Q: What does PET-MAD corrected by r2SCAN, by thermodynamic integration give for Nowotny phase Mo5Si3C?
A: The m.p. is 2044 K, the heat of fusion by a potential corrected by DFT is 292.5 kJ/mol and the volume change on melting (DFT-corrected potential) is 6.9 %.

Task: estimate the PET-MAD corrected by r2SCAN+rVV10, by thermodynamic integration result for triclinic Y4B3C4 in No. 2.
Answer: m.p. 1912 K, heat of fusion by a potential corrected by DFT 245 kJ/mol and volume change on melting (DFT-corrected potential) 8.2 %